DFT results

CaPdCdGa2 intermetallic (P4/nmm, No. 129) | MACE-MPA-0 (machine-learned potential) | volume of the unit cell (10 atoms) 213.6 Å³
Lu-123 (Cu3LuBa2O7) | r²SCAN | volume of the unit cell 170.0 Å³ | number of atoms in the cell 13
Cu3FePdNi3 intermetallic (P4mm, No. 99) | EAM (force field) | volume of the unit cell 95.40 Å³ | number of atoms in the cell 8 | volume per atom 11.93 Å³
TiMoCu intermetallic (P4/nmm, No. 129) | vdW-DF2 | volume of the unit cell (Z = 2) 94.02 Å³
InGaAlBN4 (I-4) | GGA-PBEsol | volume of the unit cell 166.1 Å³ | number of atoms in the cell 16 | volume per atom 10.38 Å³
Zn3Al intermetallic (Pm-3m, No. 221) | GGA-PBEsol | volume of the unit cell 59.21 Å³ | number of atoms in the cell 4 | volume per atom 14.80 Å³
Pt2Pd intermetallic (I4/mmm, No. 139) | EAM (force field) | volume of the unit cell 89.22 Å³ | number of formula units Z 2
CaNi5 intermetallic (P6/mmm, No. 191) | r²SCAN | volume of the unit cell (Z = 1) 80.28 Å³
CoNi intermetallic (Fd-3m, No. 227) | EAM (force field) | volume of the unit cell 371.5 Å³ | number of formula units Z 16 | volume per atom 11.61 Å³
rubidium thallium fluoride (RbTlF2) (Amm2, No. 38) | DFT-LDA | volume of the unit cell (Z = 2) 165.7 Å³
barium magnesium rhenium oxide (Ba3MgRe2O9) (P-3m1, No. 164) | r²SCAN | volume of the unit cell (15 atoms) 197.8 Å³ | volume per atom 13.19 Å³
sodium gallium germanide (NaGaGe) (P63/mmc, No. 194) | HSE | volume of the unit cell 143.3 Å³ | number of formula units Z 2
rubidium indium sulfide (RbIn5S8) (C2/m, No. 12) | HSE | volume of the unit cell (28 atoms) 679.0 Å³ | volume per atom 24.25 Å³
AuAg3In intermetallic (R3m, No. 160) | GGA-PBEsol | volume of the unit cell (hexagonal axes, 15 atoms) 268.3 Å³
In2CO (P4/mmm) | GGA-PBE | volume of the unit cell (4 atoms) 54.97 Å³
lutetium copper tin sulfide (LuCuSnS3) (P21/m, No. 11) | HSE | volume of the unit cell 257.4 Å³ | number of atoms in the cell 12
potassium calcium arsenide (KCaAs) (P4/nmm, No. 129) | mBEEF | volume of the unit cell (6 atoms) 203.0 Å³
barium magnesium telluride (BaMg3Te4) (P63/mmc, No. 194) | DFT-LDA | volume of the unit cell 452.4 Å³ | number of atoms in the cell 16
SnGeSi12 (R3m, No. 160) | GGA-PBEsol | volume of the unit cell (hexagonal axes) 886.0 Å³ | number of formula units Z 3
CuAs2Se (P3m1, No. 156) | r2SCAN+rVV10 | volume of the unit cell 83.56 Å³ | number of formula units Z 1
scandium vanadium nitride (ScVN2) (P63/mmc, No. 194) | r²SCAN | volume of the unit cell 77.44 Å³ | number of formula units Z 2 | volume per atom 9.680 Å³
Sr2GeSiC6 (P-6m2, No. 187) | r²SCAN | volume of the unit cell 150.5 Å³ | number of atoms in the cell 10 | volume per atom 15.05 Å³
tantalum silicide (TaSi2) (Fddd, No. 70) | PET-OMAD-S (machine-learned potential) | volume of the unit cell (24 atoms) 343.9 Å³
BaMnAsBi (I4/mmm, No. 139) | GGA-PBE | volume of the unit cell (16 atoms) 462.5 Å³